* orthorhombic tridymite (silicon(IV) oxide) [No. 20]: Tersoff (force field) unit-cell volume 377.0 Å³, number of formula units Z 8